tetragonal FeCu2Zn (No. 99) was studied in r2SCAN with spin–orbit coupling, where its total spin magnetisation (μ₀M_spin) equals 0.65 T.
Within r2SCAN, Sc5NiPb3 (P63/mcm) is found to have a theoretical density of 7.47 g/cm³, a ΔE vs. competing phases of 9 meV/atom, a cohesive energy (E_coh) of 4.26 eV/atom and an electronic density of states at the Fermi level N(EF) of 0.70 per eV per atom.
Within r2SCAN, nitrogen replacing germanium or silicon at the interface of Si0.5Ge0.5 grown on (001)-oriented germanium (1.55×10¹⁴ cm⁻²) (remark: another sort of site lies lower; the alloy is an ordered stand-in) is found to have a relative energy when substituting for Ge in the bulk-like region of Ge (main interface site = 0) of 0.50 eV, a substitutional dopant energy in the sixth germanium atomic layer from the interface, referenced to the primary interface site of 0.50 eV, an energy at the substitutional site in the third Ge atomic layer relative to the main interface site of 0.49 eV, an energy change on moving the impurity from the main interface site to a substitutional site in the first germanium atomic layer of 0.30 eV, a ΔE (interface interstitial minus main interface site) of -1.02 eV and a ΔE (substituting for Si in Si0.5Ge0.5 atomic layer 2, relative to the main interface site) of 0.00 eV.
Within r2SCAN with spin–orbit coupling, electrons in the conduction band of monoclinic BiSe2 (No. 12) (remark: The undoped crystal's own electrons and holes change the coefficient by 10 μV/K or more up to 10¹⁸ per cm³ at 600 K and up to 10¹⁹ at 900 K, and the second set's often at heavier doping and lower temperature too. Those values hang on the gap, and on giving electrons and holes the same relaxation time. r2SCAN usually makes a gap too narrow. HSE06 gives these bands a gap of 0.70 eV) is found to have an absolute Seebeck coefficient S(T = 900 K) at doping level N = 1e+18 cm⁻³ of -39 uV/K, an absolute Seebeck coefficient S(T = 900 K) at doping level N = 1e+19 cm⁻³ of -303 uV/K, an absolute Seebeck coefficient S(T = 900 K) at doping level N = 1e+20 cm⁻³ of -228 uV/K and an absolute Seebeck coefficient S(T = 900 K) at doping level N = 1e+21 cm⁻³ of -85 uV/K.
WC-type MoN (No. 187) (T/K = 600) was studied in r2SCAN (remark: metallic, and in good metals electrons carry most of the heat; the lattice part leaves out scattering by electrons, so may be too high), where its κph equals 7.4 W/(m K), its monoisotopic lattice thermal conductivity equals 7.6 W/(m K), its lattice thermal conductivity κL for 100 nm grains equals 6.0 W/(m K), its lattice thermal diffusivity αL equals 1.9 mm²/s, its isochoric heat capacity Cv equals 3.87 MJ/(m³ K) and its anharmonic linewidth/frequency (heat-capacity-weighted, %) equals 6.6.
Within r2SCAN+rVV10 shifted to the HSE06 gap, K4NaI5 (R-3m) is found to have a zero-frequency electronic refractive index of 1.75, an electronic dielectric constant of 3.06, an index of refraction at 589 nm of 1.79, a birefringence Δn at long wavelengths of 0.002, a birefringence at a wavelength of 589 nm of 0.002 and an Abbe number of 27.
Within r2SCAN, the (001) surface of NaHF2 (Pnnm) (ending in NaHF2 over NaHF2, from the bulk band edges) is found to have a CBM depth below vacuum of 0.61 eV.
monoclinic Li6NiFe(CO3)2(PO4)2 (No. 6) was studied in r2SCAN+U shifted to the HSE06 gap, where its absorption threshold for vertical transitions at α = 1 μm⁻¹ equals 5.43 eV, its calculated excess of the optical onset over the energy gap equals 1.97 eV, its absorption threshold for vertical transitions at α = 10 μm⁻¹ equals 5.69 eV, its optical absorption coefficient for vertical transitions at a wavelength of 589 nm equals 0.00 per μm and its ideal solar conversion efficiency of a 0.5 micron thick PV cell without phonon-assisted absorption equals 0.0 %.